Simulation summary

Task: estimate the r2SCAN + spin-orbit coupling result for p-type conduction in Ga₄YLi (space group P-6m2) (remark: The undoped crystal's own electrons and holes change the coefficient by 10 μV/K or more up to 10²⁰ per cm³ at 300 K, up to 10²⁰ at 600 K and up to 10²⁰ at 900 K, and the second set's often at heavier doping and lower temperature too. Those values, of which some even have their sign reversed, hang on the overlap, and on giving electrons and holes the same relaxation time. r2SCAN can close a real gap. HSE06 gives these bands no gap).
Answer: maximum PF/τ at 300 K 2.4 ×10¹⁰ W/(m K² s), maximum PF/τ at 600 K 8.7 ×10¹⁰ W/(m K² s) and maximum PF/τ at 900 K 16 ×10¹⁰ W/(m K² s)